CaVSbO6 (P-31c) by DFT (r2SCAN) -> field gradient Vzz (Ca) -0.52 ×10²¹ V/m², field gradient's asymmetry (Ca) 0.00, quadrupole coupling size (Ca) 0.514 MHz, highest NQR line (Ca) 0.110 MHz, field gradient Vzz (V) 0.75 ×10²¹ V/m², field gradient's asymmetry (V) 0.00
Y3CoAl3Ge2 (No. 189) by DFT (r2SCAN) -> field gradient Vzz (Y) 1.68 ×10²¹ V/m², field gradient's asymmetry (Y) 0.62, field gradient Vzz (Co) 4.26 ×10²¹ V/m², field gradient's asymmetry (Co) 0.00, quadrupole coupling size (Co) 43.3 MHz, highest NQR line (Co) 9.28 MHz
Cs4NaHg3F12 (No. 229) by DFT (r2SCAN) -> field gradient Vzz (Cs) -1.52 ×10²¹ V/m², field gradient's asymmetry (Cs) 0.00, quadrupole coupling size (Cs) 0.126 MHz, highest NQR line (Cs) 0.027 MHz, field gradient Vzz (Na) 0.00 ×10²¹ V/m²
FeAsS (No. 14) by DFT (r2SCAN) -> field gradient Vzz (Fe) -5.84 ×10²¹ V/m², field gradient's asymmetry (Fe) 0.26, field gradient Vzz (As) 24.4 ×10²¹ V/m², field gradient's asymmetry (As) 0.22, quadrupole coupling size (As) 183 MHz, highest NQR line (As) 92.4 MHz
tetragonal Cu2S by DFT (r2SCAN) -> field gradient Vzz (Cu) 5.62 ×10²¹ V/m², field gradient's asymmetry (Cu) 0.45, quadrupole coupling size (Cu) 29.9 MHz, highest NQR line (Cu) 15.4 MHz, field gradient Vzz (S) -6.49 ×10²¹ V/m², field gradient's asymmetry (S) 0.35
AgHI (No. 12) by r2SCAN+rVV10 -> field gradient Vzz (Ag) -1.24 ×10²¹ V/m², field gradient's asymmetry (Ag) 0.09, field gradient Vzz (H) 3.24 ×10²¹ V/m², field gradient's asymmetry (H) 0.00, quadrupole coupling size (H) 0.224 MHz, highest NQR line (H) 0.168 MHz
Sr4IrZn (No. 15) by DFT (r2SCAN) -> field gradient Vzz (Zn) 0.90 ×10²¹ V/m², field gradient's asymmetry (Zn) 0.59, quadrupole coupling size (Zn) 2.65 MHz, highest NQR line (Zn) 0.749 MHz
Mg5Bi2 (No. 15) by r2SCAN+rVV10 -> field gradient Vzz (Bi) -14.1 ×10²¹ V/m², field gradient's asymmetry (Bi) 0.35, quadrupole coupling size (Bi) 144 MHz, highest NQR line (Bi) 23.8 MHz